At the DFT-r2SCAN level, paramontroseite VO2 in Pnma, #62 (+2% biaxial strain in the (001) plane) shows a wavenumber of the lowest-lying optical phonon at the Brillouin zone centre (negative if imaginary) of -84.71 cm^-1.
According to r²SCAN+D3(BJ), SbSe2S3F in P1, #1 has a wavenumber of the lowest-lying optical phonon at the Brillouin zone centre (negative if imaginary) of 33.15 cm^-1.
According to DFT-PBEsol, Hg3ZnSTe3 in R3m, #160 (+1.2% biaxial strain in the (11-20) plane) has a wavenumber of the lowest-lying optical phonon at the Brillouin zone centre (negative if imaginary) of 15.06 cm^-1.
At the DFT-PBEsol level, Mn4GaAl in Cmmm, #65 (-3.6% biaxial strain in the (001) plane) shows a wavenumber of the lowest-lying optical phonon at the Brillouin zone centre (negative if imaginary) of 208.3 cm^-1.
At the DFT-PBEsol level, K3AgO2 in Ibam, #72 shows a wavenumber of the lowest-lying optical phonon at the Brillouin zone centre (negative if imaginary) of 55.08 cm^-1.
At the DFT-PBEsol level, AgZn2InSe4 in I-42m (-4.5% biaxial strain in the (001) plane) shows a wavenumber of the lowest-lying optical phonon at the Brillouin zone centre (negative if imaginary) of 39.77 cm^-1.
According to DFT-PBEsol, Al6P2AsSb3 in P3m1 (+3% biaxial strain in the (11-20) plane, other dimensions held) has a wavenumber of the lowest-lying optical phonon at the Brillouin zone centre (negative if imaginary) of 35.69 cm^-1.
According to PET-OMAD-S+D3(BJ) (machine-learned potential), BaMgPH in P6_3mc, #186 (-1% biaxial strain in the (0001) plane) has a wavenumber of the lowest-lying optical phonon at the Brillouin zone centre (negative if imaginary) of 71.40 cm^-1.
At the SevenNet-0 (machine-learned potential) level, Y5SbP4 in Immm, #71 (+4.5% shear strain between [010] and [001]) shows a wavenumber of the lowest-lying optical phonon at the Brillouin zone centre (negative if imaginary) of 55.76 cm^-1.
According to DFT (LDA), Ba2SrNP in P4/mmm has a wavenumber of the lowest-lying optical phonon at the Brillouin zone centre (negative if imaginary) of -126.2 cm^-1.
At the DFT-r2SCAN level, BaSnSeO6 in P312, #149 shows a wavenumber of the lowest-lying optical phonon at the Brillouin zone centre (negative if imaginary) of 95.27 cm^-1, an average high-frequency dielectric constant of 3.351, a directionally averaged long-wavelength refractive index of 1.831 and a double refraction (ne − no) of -0.131.
According to PET-OMAD-S (machine-learned potential), TiCu3 in Pmmn, #59 (-3% uniaxial strain along [010], other dimensions held) has a wavenumber of the lowest-lying optical phonon at the Brillouin zone centre (negative if imaginary) of 110.6 cm^-1.
At the DFT-r2SCAN level, Ca2SnF8 in C2/m, #12 (on the lattice of Sr2SnF8) shows a wavenumber of the lowest-lying optical phonon at the Brillouin zone centre (negative if imaginary) of 86.33 cm^-1.
According to DFT-r2SCAN, Na2ScO6Br in R-3 has a wavenumber of the lowest-lying optical phonon at the Brillouin zone centre (negative if imaginary) of 82.87 cm^-1.
According to N12, YPt2Zn in P4/mmm has a wavenumber of the lowest-lying optical phonon at the Brillouin zone centre (negative if imaginary) of 54.59 cm^-1.
According to DFT-PBEsol, Y2PdAg in Amm2, #38 has a wavenumber of the lowest-lying optical phonon at the Brillouin zone centre (negative if imaginary) of 89.50 cm^-1.